PdSn₇W₈O₃₂ (No. 5) / r2SCANh / net moment: 0.0 μB per atom
Cs₂La₂PaS₆ (No. 12) / r2SCAN+rVV10 / net moment: 0.1 μB per atom